Calculated properties

crystal & space group & method & result \\
\hline
GeMnPd & P$\bar{6}$2m, no. 189 & DFT (PBE) & volume of the conventional unit cell 135.2 Å³; number of atoms in the cell 9; volume per atom 15.02 Å³ \\
AuBi$_3$In$_3$ & I4mm, no. 107 & DFT (PBEsol) & unit cell volume 368.2 Å³; number of formula units Z 2; volume per atom 26.30 Å³ \\
Hg$_4$Na & I4/m, no. 87 & r2SCAN meta-GGA & cell volume V 250.9 Å³; number of formula units Z 2; volume per atom 25.09 Å³ \\
C4H2N2O4 & P21/c & r2SCAN+D3(BJ)-ATM & unit cell volume 231.7 Å³; number of formula units Z 2; volume per atom 9.653 Å³ \\
In$_2$Sb$_4$SnZn & I$\bar{4}$2m, no. 121 & r2SCAN+rVV10 & volume of the unit cell (16 atoms) 525.6 Å³ \\
Au$_2$Lu$_3$Pt & P4/mmm, no. 123 & DFT (PBEsol) & cell volume 122.8 Å³; number of atoms in the cell 6 \\
IrTi & Cmmm, no. 65 & r2SCAN+rVV10 & cell volume V 117.7 Å³; number of atoms in the cell 8 \\
Ag4SnSiS6 & Cm & r2SCAN meta-GGA & unit-cell volume 546.1 Å³; number of formula units Z 2 \\
WAl3 & I4/mmm & EAM (force field) & volume of the conventional unit cell (Z = 2) 134.5 Å³ \\
C$_2$CoCr$_2$Fe$_3$Ga$_2$ & Fmmm, no. 69 & r2SCAN meta-GGA & cell volume V 450.9 Å³; number of formula units Z 4 \\
MoCdInF6 & P312 & DFT (PBEsol) & cell volume V 161.8 Å³; number of formula units Z 1; volume per atom 17.98 Å³ \\
V2RuPt & Cmmm & r2SCAN meta-GGA & conventional cell volume 220.8 Å³; number of atoms in the cell 16 \\
CuIr$_4$Sb$_3$Sr$_2$ & P$\bar{4}$m2, no. 115 & DFT (PBEsol) & unit cell volume (Z = 1) 205.3 Å³; volume per atom 20.53 Å³ \\
F$_2$Ni$_5$O$_{10}$V$_2$ & P1, no. 1 & r2SCAN+rVV10 & unit-cell volume 200.6 Å³; number of atoms in the cell 19 \\
AsIrLaPRu & C222$_1$, no. 20 & r2SCAN meta-GGA & unit cell volume (20 atoms) 374.6 Å³ \\
CuAu-type NiPt & - & OFR2 & conventional cell volume (2 atoms) 25.82 Å³ \\